Calculated properties

BaAg2As2 (space group P4/mmm) by r2SCAN -> elastic constant C11 99.1 GPa, elastic constant C12 40.2 GPa, elastic constant C13 45.7 GPa, elastic constant C33 79.4 GPa, elastic constant C44 15.9 GPa, elastic constant C66 26.8 GPa
C14 VBe2 (space group P6_3/mmc, hexagonal) by r2SCAN -> elastic constant C11 341 GPa, elastic constant C12 72.9 GPa, elastic constant C13 67.2 GPa, elastic constant C33 299 GPa, elastic constant C44 142 GPa
Ba2Pd2Zn (space group C2/c, monoclinic) by r2SCAN -> elastic constant C11 56.8 GPa, elastic constant C12 31.9 GPa, elastic constant C13 33.9 GPa, elastic constant C22 63.6 GPa, elastic constant C23 35.9 GPa, elastic constant C33 65.3 GPa
C12H12CdN12 (space group P-1) by r2SCAN+rVV10 -> elastic constant C44 3.9 GPa, elastic constant C55 16.4 GPa, elastic constant C66 13.1 GPa, elastic constant C14 2.0 GPa, elastic constant C15 -13.7 GPa, elastic constant C16 -15.8 GPa
Ti5MoRu4 (space group P4/mmm, tetragonal) by r2SCAN -> elastic constant C11 386 GPa, elastic constant C12 151 GPa, elastic constant C13 123 GPa, elastic constant C33 400 GPa, elastic constant C44 78.7 GPa, elastic constant C66 79.0 GPa
YSc2S3 (space group P-3m1) by r2SCAN -> elastic constant C11 173 GPa, elastic constant C12 55.0 GPa, elastic constant C13 82.2 GPa, elastic constant C33 148 GPa, elastic constant C44 83.7 GPa, elastic constant C14 34.0 GPa
L12 Cu3Al (space group Pm-3m) by r2SCAN -> elastic constant C11 167 GPa, elastic constant C12 144 GPa, elastic constant C44 101 GPa
La2NiZn3 (space group Pmm2, orthorhombic) by r2SCAN (remark: elastically unstable) -> elastic constant C44 -0.5 GPa, elastic constant C55 8.8 GPa, elastic constant C66 10.6 GPa
MgCu4Ag (space group F-43m) by r2SCAN -> elastic constant C11 170 GPa, elastic constant C12 93.7 GPa, elastic constant C44 53.2 GPa
Ga2VBr8 (space group C2/m) by r2SCAN+U+rVV10 -> elastic constant C46 -1.7 GPa
ZnTi5N6 (space group C2/m, monoclinic) by r2SCAN -> elastic constant C44 175 GPa, elastic constant C55 176 GPa, elastic constant C66 181 GPa, elastic constant C15 -4.3 GPa, elastic constant C25 12.9 GPa, elastic constant C35 -1.2 GPa
ordered Sr0.5Ca1.5Si (space group Pmc2_1, orthorhombic) by r2SCAN -> elastic constant C44 22.6 GPa, elastic constant C55 32.4 GPa, elastic constant C66 23.5 GPa
La4SnSb2 (space group I-42d, tetragonal) by r2SCAN+rVV10 -> elastic constant C11 105 GPa, elastic constant C12 31.1 GPa, elastic constant C13 32.9 GPa, elastic constant C33 106 GPa, elastic constant C44 23.7 GPa, elastic constant C66 23.3 GPa
Ba2ZnHfS5 (space group Cmc2_1, orthorhombic) by r2SCAN+rVV10 and r2SCAN -> elastic constant C11 117 GPa, elastic constant C12 30.1 GPa, elastic constant C13 36.6 GPa, elastic constant C22 67.1 GPa, elastic constant C23 39.9 GPa, elastic constant C33 78.0 GPa
ScMnGa (space group Imma, orthorhombic) by r2SCAN -> elastic constant C11 158 GPa, elastic constant C12 37.1 GPa, elastic constant C13 46.1 GPa, elastic constant C22 167 GPa, elastic constant C23 44.3 GPa, elastic constant C33 165 GPa
V3MnRu4 (space group R-3m, rhombohedral) by r2SCAN -> elastic constant C11 408 GPa, elastic constant C12 182 GPa, elastic constant C13 166 GPa, elastic constant C33 415 GPa, elastic constant C44 111 GPa, elastic constant C14 -3.8 GPa